DFT results

the (01-12) Cu2Cr3TaS8 surface (No. 166) (outermost layer a half-occupied layer of Cu, subsurface Cr2S4) was studied in DFT (r2SCAN), where its work function φ equals 5.43 eV. Within DFT (r2SCAN), CaCu5 (R32) is found to have a plasma frequency of 4.53 eV, a root-mean-square Fermi velocity of 5.94 ×10⁵ m/s, a ρ_0 × λ of 15.2 ×10⁻¹⁶ Ω m², a lowest free-carrier plasma energy of 3.78 eV, a ħω_p (max) of 4.86 eV and a figure of merit ρλ along the optimal transport axis of 13.9 ×10⁻¹⁶ Ω m². Fe2Pd9Cu (No. 123) was studied in r2SCAN + spin-orbit coupling, where its magnetocrystalline anisotropy K equals -0.33 MJ/m³, its magnetic anisotropy ΔE equals -0.17 meV per magnetic atom and its spin magnetization equals 0.65 T. Within DFT (r2SCAN), copper manganese arsenide (No. 62) is found to have an electric field gradient V_zz at Mn of -1.73 ×10²¹ V/m², an EFG asymmetry parameter η at the Mn site of 0.31, a magnitude of C_Q(Mn) of 13.8 MHz, a frequency of the uppermost Mn NQR line of 4.06 MHz, an electric field gradient V_zz at Cu of -0.54 ×10²¹ V/m² and an EFG asymmetry parameter η at the Cu site of 0.29. Within DFT (r2SCAN), Y2AgIn3 (No. 25) (remark: metallic, and in good metals electrons carry most of the heat) is found to have a ratio of bulk to shear moduli (K/G) of 1.68, a longitudinal sound velocity of 4.16 km/s, a transverse sound velocity of 2.40 km/s, a mean sound velocity v_m of 2.66 km/s, a Θ_D of 273 K and a minimum lattice thermal conductivity κ_min of 0.59 W/(m·K). Within r2SCAN with HSE06 band edges, a fluorine-for-sulfur substitution in Y3CuGeS7 (No. 173) (site 6c at 0.1 0.26 0.55, in the growth that favours it most) (remark: further charges may be stable) is found to have a formation energy at the VBM for charge state +1 of 0.16 eV and a formation energy at the VBM for charge state -1 of 4.66 eV. Within r2SCAN+rVV10, C4H9NOS2 (P-1) is found to have a C44 of 9.0 GPa, a C55 of 2.5 GPa, a C66 of 9.2 GPa, a C14 of 0.9 GPa, a C15 of -2.3 GPa and a C16 of -2.5 GPa. Within r2SCAN+rVV10, C18H13NO2 (No. 2) is found to have an average volume per atom of 9.3 Å³ per atom.